Computed values

1. Sn (tin) (I4/m): r²SCAN calculated band gap with spin-orbit coupling 0.00 eV; vs expt.: Sn (α (gray tin), Fd-3m): band gap 0.0 eV (zero-gap)
2. Mo2B3 (Cmcm): r²SCAN states at the Fermi level 0.39 per eV per atom
3. Rb2ZrS3 (Cmcm): r²SCAN+rVV10 electron density of states mass 1.4 m_e, effective density of conduction states at 300 K 4.1e+19 per cm³, distance to the next conduction band 0.97 eV, hole mass 0.83 m_e, hole density of states mass 1.7 m_e, effective density of valence states at 300 K 5.8e+19 per cm³
4. Ge(100) [Fd-3m] covered by AgBr(100) [Fm-3m], coincidence cell 3: r²SCAN+rVV10 with HSE06 band edges valence offset (film less substrate) -1.06 eV, conduction offset (film less substrate) 0.210 eV
5. Sn2Cu2Gd (P4/nmm): r²SCAN plasma frequency 4.11 eV, rms Fermi velocity 6.45 ×10⁵ m/s, resistivity times mean free path 19.8 ×10⁻¹⁶ Ω m², lowest plasma frequency 3.34 eV, highest plasma frequency 4.45 eV, resistivity times mean free path along best axis 17.1 ×10⁻¹⁶ Ω m²
6. NiTa3S6 (P6322), Ni_{Ta}^{0} (site 2 of 2), 40 atoms per supercell: PBEsol+DMFT largest lasting moment of a d shell in the paramagnet 0.602 μB, largest instantaneous moment of a d shell 1.105 μB
7. ZnPt5Sc4 (P4/mmm): r²SCAN states at Fermi level with spin-orbit coupling 0.49 per eV per atom, cohesive energy with spin-orbit coupling 5.48 eV/atom
8. GaInHf4 (C2/m): r²SCAN (remark: doubtful: it relaxed to a cell whose proportions differ from the given one's by over 8%) lowest optical phonon at the zone centre (negative if imaginary) 33.87 cm⁻¹